Calculations on tetragonal AlTa₃ [P4/mmm] (on the lattice of V3Al) with MACE-MPA-0 (machine-learned potential) yield an elastic constant C11 of 382.9 GPa, an elastic constant C12 of 390.8 GPa, an elastic constant C13 of 365.5 GPa, an elastic constant C33 of 578.1 GPa and an elastic constant C44 of 142.6 GPa. Calculations on trigonal AuTe₂Y [P3̄m1] with DFT (r2SCAN) (remark: doubtful: the cell is unstable against strain in DFT) yield an elastic constant C11 of 82.51 GPa, an elastic constant C12 of 43.28 GPa, an elastic constant C13 of 47.08 GPa, an elastic constant C33 of 101.3 GPa and an elastic constant C44 of -8.55 GPa.